Computed values

| crystal | space group | method | result |
|---|---|---|---|
| CdZnS2 | P3m1 | PBEsol | cell volume V (16 atoms) 351.5 Å³ |
| LaScPtCoZn4 | Amm2, No. 38 | PET-OMat-S (machine-learned potential) | conventional cell volume 292.9 Å³; number of formula units Z 2 |